First-principles data

BeZn3Te4 in P-43m, no. 215, antisite Zn on the Te sublattice (Zn_Te), optimal growth conditions for forming the defect / r2SCAN+rVV10 with HSE06 band edges / formation energy with Fermi level at valence band top (charge -4): 12.42 eV
PdMoHf2 in P4/mmm, no. 123 / rev-vdW-DF2 / volume: 17.9 Å³ per atom
Al14Ca11O32 in C2, no. 5, interstitial Al (Al_i), optimal growth conditions for forming the defect / r2SCAN with HSE06 band edges (remark: further charges may be stable) / formation energy with Fermi level at valence band top (charge +1): -2.95 eV
TaAsPCl13 in Cmc21 / r2SCAN+rVV10 / electron density of states mass: 14 m_e / effective density of conduction states at 300 K: 1.3e+21 per cm³ / distance to the next conduction band: 0.00 eV / hole mass: 6.4 m_e / hole density of states mass: 6.9 m_e / effective density of valence states at 300 K: 4.5e+20 per cm³